Computed values

Compound  Functional  Remark  Inverse interface capacitance with relaxed ions [m²/F]  Added equivalent oxide thickness with relaxed ions [Å]
cubic C(111)/bcc Mo(111)  r2SCAN+rVV10  an idealized interface; this method failed its lab check  -5.5  -1.9
monoclinic Al2O3(100)/fcc Cu(100)  r2SCAN+rVV10  an idealized interface; this method failed its lab check  -0.2  -0.1